DFT results

Ga2Al3PAs4 (R3m), (11-20) surface, 4.0 Å film / SCAN+rVV10 / surface ionization energy: 5.79 eV
CaSnTeO6 (Pna21) / r2SCAN+rVV10 / density: 5.75 g/cm³ / energy above competing phases: -16 meV/atom / cohesive energy: 4.82 eV/atom
TlMnSn₂Cl₈ (P1̄) / r2SCAN+U+rVV10 shifted to the HSE06 gap / refractive index at long wavelengths: 2.16 / electronic permittivity: 4.66 / refractive index at 589 nm: 2.11 / birefringence at long wavelengths: 0.269 / birefringence at 589 nm: 0.474 / onset of direct absorption at 1 per μm: 1.56 eV
Mg2GaPN4 (Pc) / a learned potential, harmonic, on a structure that the potential relaxed and DFT didn't / lowest optical phonon at Γ (negative if imaginary) by a learned potential: 168 cm⁻¹ / highest phonon at Γ without the LO shift by a learned potential: 955 cm⁻¹ / lowest phonon among the waves that double the cell (negative if imaginary) by a learned potential: 129 cm⁻¹ / most imaginary phonon (negative, or 0 if there is none) by a learned potential: 0 cm⁻¹ / top of the phonon spectrum by a learned potential: 1052 cm⁻¹ / mean phonon frequency by a learned potential: 499 cm⁻¹
In₂NbS₂ (R3m) / r2SCAN+rVV10 / formation energy: -0.85 eV per atom
Sr₉Ni₇O₂₁ (R3̄c) / r2SCAN+U / mean phonon frequency (Sr): 141 cm-1 / mean phonon frequency (Ni): 310 cm-1 / mean phonon frequency (O): 415 cm-1
Sc₂ZrFe₄Ru₂Sb₃ (I4/mmm) / DFT (PBEsol) / net magnetic moment: 0.00 μB per atom
Mg₂H₂O₃ (P3̄m1), -3% axial strain along [112̄0] at fixed cross-section / HSE06+BSE / binding energy of the lowest direct exciton: 0.624 eV / energy of the lowest bright exciton: 5.342 eV / refractive index at 589 nm with excitons: 1.704
MgIr₂Sn (P4/mmm) / DFT (r2SCAN) / states at Fermi level with spin-orbit coupling: 0.32 per eV per atom
NaCu₅V₂O₁₂ (Pn3̄) / DFT (r2SCAN) / computed band gap: 0.00 eV
Ca₅As₄P₄ (C2/m) / DFT (r2SCAN) / computed band gap: 1.27 eV
Sr3ZnGe2O8 (P-3m1) / r2SCAN + SOC / r2SCAN gap with the coupling: 4.06 eV